First-principles data

orthorhombic VHfO4 (No. 65) by PET-OMat-S (machine-learned potential) => unit cell volume 138.4 Å³, number of formula units Z 2
orthorhombic LuCsF4 (No. 69) by DFT-r2SCAN => unit cell volume (48 atoms) 848.2 Å³
hexagonal MoHfSi (No. 189) by DFT-r2SCAN => unit cell volume 147.6 Å³, number of formula units Z 3
tetragonal Sn4PdCs4 (No. 86) by DFT-PBE => unit cell volume (18 atoms) 831.6 Å³
monoclinic Ac2N2Te (No. 15) by DFT-r2SCAN => unit cell volume 483.4 Å³, number of formula units Z 4
TiPd3 (P63/mmc) by DFT-PBEsol => unit cell volume (Z = 2) 115.8 Å³, volume per atom 14.47 Å³
monoclinic CrGd3S6 (No. 12) by DFT-PBE => unit cell volume 429.4 Å³, number of atoms in the cell 20
Sr2Zn4AlSi3 (P-4m2) by DFT-r2SCAN => unit cell volume (10 atoms) 192.2 Å³, volume per atom 19.22 Å³
Ir2Sn2SeS (Pc) by DFT-r2SCAN => unit cell volume 235.6 Å³, number of atoms in the cell 12, volume per atom 19.64 Å³
trigonal GaAl5As6 (No. 157) by DFT-PBE => unit cell volume 282.3 Å³, number of formula units Z 1
rhombohedral Np3PtK2O12 (No. 166) by r²SCAN+U => unit cell volume (hexagonal axes, 54 atoms) 935.3 Å³, volume per atom 17.32 Å³
triclinic Mo2K2O7 (No. 2) by DFT-r2SCAN => unit cell volume 351.8 Å³, number of formula units Z 2